r²SCAN+rVV10 predicts that Pu2H2IBr3 [P3m1] has an average Bader volume of Pu of 19.6 Å3, an average Bader volume of H of 7.4 Å3, an average Bader volume of I of 40.0 Å3 and an average Bader volume of Br of 33.9 Å3.
r2SCAN predicts that NiCeGe2 [Cmcm, no. 63] has an average Bader volume of Ce of 20.7 Å3, an average Bader volume of Ni of 14.2 Å3 and an average Bader volume of Ge of 19.9 Å3.
r2SCAN predicts that La3Mg2Zn9 [Immm] has an average Bader volume of La of 23.5 Å3, an average Bader volume of Mg of 7.4 Å3 and an average Bader volume of Zn of 22.1 Å3.
r²SCAN+rVV10 gives ZnF6 [P-1, no. 2] an average Bader volume of Zn of 9.1 Å3 and an average Bader volume of F of 13.1 Å3.
r²SCAN+rVV10 gives TaI5Cl6 [P-1, no. 2] an average Bader volume of Ta of 10.8 Å3, an average Bader volume of I of 41.5 Å3 and an average Bader volume of Cl of 30.3 Å3.
r2SCAN predicts that TlSeO4 [R32, no. 155] has an average Bader volume of Tl of 23.4 Å3, an average Bader volume of Se of 8.5 Å3 and an average Bader volume of O of 16.2 Å3.
r2SCAN gives Rb3Hg2ZnF9 [P-3m1] an average Bader volume of Rb of 25.2 Å3, an average Bader volume of Hg of 17.3 Å3, an average Bader volume of Zn of 8.4 Å3 and an average Bader volume of F of 14.9 Å3.
r2SCAN gives CuAg2GeSe4 [I-4, no. 82] an average Bader volume of Ag of 22.8 Å3, an average Bader volume of Cu of 14.9 Å3, an average Bader volume of Ge of 16.5 Å3 and an average Bader volume of Se of 28.7 Å3.
r2SCAN predicts that FeWB [P-62m, no. 189] has an average Bader volume of W of 12.9 Å3, an average Bader volume of Fe of 9.5 Å3 and an average Bader volume of B of 8.9 Å3.
r2SCAN predicts that gadolinium zirconate (Gd2Zr2O7) [Fd-3m, no. 227] has an average Bader volume of Gd of 14.6 Å3, an average Bader volume of Zr of 10.0 Å3 and an average Bader volume of O of 14.1 Å3.
r²SCAN+rVV10 gives C4H18B12 [C2/c, no. 15] an average Bader volume of C of 10.3 Å3, an average Bader volume of H of 9.7 Å3 and an average Bader volume of B of 5.6 Å3.
r2SCAN gives Au5As [P4/mmm, no. 123] an average Bader volume of Au of 17.9 Å3 and an average Bader volume of As of 17.9 Å3.
r2SCAN predicts that Mg2La3 [I4/mmm, no. 139] has an average Bader volume of La of 34.8 Å3 and an average Bader volume of Mg of 30.4 Å3.
r2SCAN gives Bi5Rh6Sr3 [Pmmn, no. 59] an average Bader volume of Sr of 19.0 Å3, an average Bader volume of Rh of 22.5 Å3 and an average Bader volume of Bi of 27.5 Å3.
r2SCAN gives MoTa3Ca3N8 [R-3m, no. 166] an average Bader volume of Ca of 11.5 Å3, an average Bader volume of Ta of 10.1 Å3, an average Bader volume of Mo of 11.2 Å3 and an average Bader volume of N of 14.0 Å3.
r2SCAN gives Ag5Pd2La4 [P2/m, no. 10] an average Bader volume of La of 23.3 Å3, an average Bader volume of Pd of 23.5 Å3 and an average Bader volume of Ag of 26.9 Å3.
r2SCAN gives BaMg2Au3 [Cmcm] an average Bader volume of Ba of 28.9 Å3, an average Bader volume of Mg of 6.6 Å3 and an average Bader volume of Au of 34.1 Å3.
r2SCAN gives BiIn4Au3Ba2 [P-4m2, no. 115] an average Bader volume of Ba of 28.4 Å3, an average Bader volume of Au of 30.7 Å3, an average Bader volume of In of 24.2 Å3 and an average Bader volume of Bi of 32.5 Å3.
r2SCAN predicts that MgCd(AsO4)F [C2/c] has an average Bader volume of Mg of 4.5 Å3, an average Bader volume of Cd of 14.6 Å3, an average Bader volume of As of 7.5 Å3, an average Bader volume of O of 14.1 Å3 and an average Bader volume of F of 12.6 Å3.
r2SCAN gives OsRbO4F [C2/m, no. 12] an average Bader volume of Rb of 27.1 Å3, an average Bader volume of Os of 11.1 Å3, an average Bader volume of O of 18.5 Å3 and an average Bader volume of F of 16.7 Å3.
r2SCAN gives calcium carbodiimide (CaCN2) [Pnma, no. 62] an average Bader volume of Ca of 12.4 Å3, an average Bader volume of C of 6.9 Å3 and an average Bader volume of N of 18.4 Å3.
r2SCAN predicts that morinite (NaCa2Al2(PO4)2(OH)F4·2H2O) has an average Bader volume of F of 13.4 Å3.
r²SCAN+rVV10 gives Bi2AcRb3Se6 [C2/m, no. 12] an average Bader volume of Rb of 28.9 Å3, an average Bader volume of Bi of 24.4 Å3, an average Bader volume of Ac of 26.0 Å3 and an average Bader volume of Se of 39.1 Å3.
r2SCAN gives RhMo5V6 [Immm, no. 71] an average Bader volume of V of 10.5 Å3, an average Bader volume of Mo of 17.5 Å3 and an average Bader volume of Rh of 19.1 Å3.